Crystal, Space group, Theory, Result, observed
Cs2ZnSiTe4, P2/c, r2SCAN+rVV10, net spin moment 0.00 μB per atom, -
Ag (metallic silver), -, PET-OMAD-S (machine-learned potential), Voigt–Reuss–Hill shear modulus 40.63 GPa; Young's modulus (Voigt–Reuss–Hill average) 108.8 GPa; elastic constant C11 148.2 GPa; elastic constant C12 94.64 GPa; elastic constant C44 53.73 GPa; largest normal-mode wavenumber at the simulation cell's Brillouin-zone center 174.1 cm^-1, "shear modulus 30.3 GPa (293 K, isotropic aggregate), Young's modulus 75.8 GPa (298 K), C11 124 GPa (fcc, 298 K), C12 92 GPa (fcc), C44 45.3 GPa (single crystal, 298 K)"